First-principles data

[HSE06 hybrid DFT] Mg2CdS2Se (R3m): heat of formation = -1.25 eV per atom
[r2SCAN meta-GGA] ordered W0.5Mo2.5Pt (P-4m2): heat of formation = -0.08 eV per atom